Simulation summary

Within HSE06, SrNiF6 (space group R-3) is found to have a magnetic moment of 0.00 μB/formula unit.
tetragonal Fe5GaAl2 (space group P4/mmm, No. 123) was studied in GGA-PBEsol, where its magnetic moment equals 4.43 μB/formula unit.
Within r²SCAN, rhombohedral cesium arsenate (space group R3m, No. 160) is found to have a magnetic moment of 0.00 μB/formula unit.
orthorhombic NaMn2O3 (space group Immm, No. 71) was studied in r²SCAN, where its magnetic moment equals 0.00 μB/formula unit.
Ir2Co3 (space group I4/mmm) was studied in r²SCAN (remark: another spin order may be lower), where its magnetic moment equals 6.44 μB/formula unit.
tetragonal lead tetrafluoride (space group I4_1/amd, No. 141) was studied in optB86b-vdW, where its magnetic moment equals 0.00 μB/formula unit.
Within r²SCAN, OsReO6 (space group Fm-3m) is found to have a magnetic moment of 0.00 μB/formula unit.
Within rev-vdW-DF2, LaSb2Se (space group Cmcm) is found to have a magnetic moment of 0.00 μB/formula unit.